Simulation summary

MgZn3Se4 (P-4m2) by BLYP => volume of the unit cell 201.7 Å³, number of formula units Z 1
Zn-Bi compound Zn2Bi (I41/amd, no. 141) by PET-MAD-S 1.6 (machine-learned potential) => volume of the conventional unit cell 242.8 Å³, number of atoms in the cell 12, volume per atom 20.23 Å³